Computed values

When Mg16HfSn15O48 [R3] is calculated with r²SCANh, the unit cell volume (hexagonal axes) is 2686 Å³ and the number of formula units Z is 3.
When trigonal HfZrTaO₆ [P3m1, no. 156] is calculated with MACE-MPA-0 (machine-learned potential), the unit cell volume is 98.05 Å³, the number of formula units Z is 1 and the volume per atom is 10.89 Å³.
We ran EAM (force field) on triclinic FePdNi₃ [P1̄, no. 2] and found that its unit cell volume (10 atoms) is 119.6 Å³.
We ran DFT (PBE) on monoclinic LaScAl₂O₆ [C2/c, no. 15] and found that its unit cell volume (40 atoms) is 509.6 Å³.